Computed values

compound & space group & system & method & remark & result \\
\hline
Mg$_{2}$Ga$_{2}$S$_{5}$ & - & 2D sheet, bilayer, parallel stacking, S over S & HISS & - & ionization potential (IP) 6.47 eV \\
Ga$_{2}$CrMoO$_{6}$ & No. 15 & (100) slab, outermost layer Ga, subsurface O, from the bulk band edges & HSE & - & surface ionization potential (IP) 6.64 eV \\
Ga$_{2}$GeSe & No. 122 & (101) slab, outermost layer a half layer of Ga, subsurface Se, from the bulk band edges & r²SCAN & - & surface ionization potential (IP) 4.97 eV \\
beta-tungsten(VI) oxide & No. 60 & (110) slab, outermost layer WO, subsurface 2 O, from the bulk band edges & r²SCAN & - & surface ionization potential (IP) 8.74 eV \\
SrYAgSe$_{3}$ & No. 63 & (010) slab, outermost layer Sr, subsurface 2 Se, from the bulk band edges & r²SCAN+rVV10 & - & surface ionization potential (IP) 3.39 eV \\
double perovskite lanthanum nickel manganite & No. 14 & (10$\bar{1}$) slab, outermost layer O, subsurface O and O, from the bulk band edges & HSE & - & surface ionization potential (IP) 6.40 eV \\
Ag$_{3}$PO$_{4}$ (silver orthophosphate) & No. 15 & (11$\bar{1}$) slab, outermost layer a half layer of Ag, subsurface O, from the bulk band edges & r²SCAN & - & surface ionization potential (IP) 5.76 eV \\
cubic BZO & - & (100) slab, outermost layer ZrO$_{2}$, subsurface BaO, from the bulk band edges & r²SCAN & - & surface ionization potential (IP) 5.64 eV \\
NaLuP$_{2}$S$_{6}$ & No. 2 & (011) slab, outermost layer S, subsurface Na, from the bulk band edges & HSE & - & surface ionization potential (IP) 6.50 eV \\
Rb2C6O4Br2·2H2O & P21/c & (11-1) surface, ending in Br (out of BrH) over half a plane of Rb2O2, H (out of BrH) and OH, from the bulk band edges & r²SCAN+rVV10 & - & surface ionization potential (IP) 5.02 eV \\
Mg$_{2}$Sn$_{2}$AsP$_{3}$ & No. 5 & (30$\bar{1}$) slab & r²SCAN+rVV10 & - & surface ionization potential (IP) 5.36 eV \\
MgCdGe2P4 & I-4 & (001) surface, ending in half a plane of CdGe over 2 P, from the bulk band edges & r²SCAN & - & surface ionization potential (IP) 4.95 eV \\
Sr2YSbO6 & R-3 & (01-12) surface, ending in O over 2 Sr, from the bulk band edges & r²SCAN & - & surface ionization potential (IP) 4.65 eV \\
Rb$_{2}$CdO$_{2}$ & No. 60 & (010) slab, film thickness 9.5 Å & GGA-PBEsol & - & surface ionization potential (IP) 3.08 eV \\
NH$_{4}$BePO$_{4}$ (ammonium beryllium phosphate) & No. 33 & (110) slab, outermost layer a half layer of O, subsurface 2 H, from the bulk band edges & HSE & - & surface ionization potential (IP) 7.50 eV \\
YCrS$_{3}$ & No. 62 & (100) slab, outermost layer 2 S, subsurface Y, from the bulk band edges & r²SCAN & - & surface ionization potential (IP) 6.10 eV \\
K(NH$_{3}$)$_{2}$NH$_{2}$ & No. 20 & (100) slab, outermost layer a half layer of K, subsurface 2 H, from the bulk band edges & HSE & - & surface ionization potential (IP) 3.83 eV \\
NbO$_{2}$ (niobium dioxide) & No. 14 & (010) slab, outermost layer O, subsurface O and Nb, from the bulk band edges & r²SCAN & - & surface ionization potential (IP) 5.09 eV \\
Cs6Ti2O7 & P21/c & (101) surface & r²SCAN & - & surface ionization potential (IP) 3.16 eV \\
Ca3CuIrO6 & C2/c & (110) surface, ending in CaO over O, from the bulk band edges & r²SCAN & - & surface ionization potential (IP) 3.74 eV \\
Ag2S & P212121 & (100) surface, 8.8 Å film & r²SCAN & - & surface ionization potential (IP) 5.65 eV \\
Mg2Cd2TeSe3 & C2 & (001) surface, ending in half a plane of Cd over Te, from the bulk band edges & HSE & - & surface ionization potential (IP) 6.31 eV \\
KMgSnSbO$_{6}$ & No. 147 & (0001) slab & r²SCAN+rVV10 & - & surface ionization potential (IP) 3.66 eV \\
Zn$_{2}$HfO$_{4}$ & No. 12 & (100) slab, outermost layer Zn, subsurface O, from the bulk band edges & HSE & - & surface ionization potential (IP) 7.14 eV \\
NbS$_{2}$H & - & 2D sheet, parallel-stacked bilayer, S on top of H & r²SCAN+D3(BJ) & - & ionization potential (IP) 6.48 eV \\
orthorhombic tin(II) fluoride & - & (101) slab, outermost layer Sn, subsurface F, from the bulk band edges & HSE & - & surface ionization potential (IP) 6.18 eV \\
ilmenite magnesium metastannate & - & (0001) slab & r²SCAN & - & surface ionization potential (IP) 6.21 eV \\
KFeOS & No. 63 & (010) slab & r²SCAN & - & surface ionization potential (IP) 5.48 eV \\
Ga3TeSeS & - & Al substituting for Ga (next to 1 Ga, 1 S and 2 Te) in a sheet, 16.7% Al & HSE & doubtful & ionization potential (IP) 5.80 eV \\
Ta$_{2}$Ni$_{3}$Se$_{8}$ & No. 55 & (110) slab, non-spin-polarized & r²SCAN & - & surface ionization potential (IP) 5.28 eV \\
(NH4)2PaF7 & P21/c & (100) surface, ending in half a plane of H2F2 over H, from the bulk band edges & r²SCAN+rVV10 & - & surface ionization potential (IP) 8.43 eV \\
SrYAgTe$_{3}$ & No. 63 & (010) slab, outermost layer Sr, subsurface 2 Te, from the bulk band edges & r²SCAN+rVV10 & - & surface ionization potential (IP) 3.47 eV \\